Calculated properties

[PBE] manganese vanadium selenide (MnVSe) (#216): net spin moment = 0.00 μB per atom
[PBEsol] intermetallic Hf₂Ga (#140): min. optical phonon freq. at Γ (imag. as negative) = 79.25 cm-1
[HSE06] FePSe (P21/c): computed bandgap = 0.95 eV
[PBE] CrP₂O₆ (#98): max. atomic moment = 2.98 μ_B, J_s = 0.18 T, energy by which FM order is favored over the best competing order = 1 meV per magnetic atom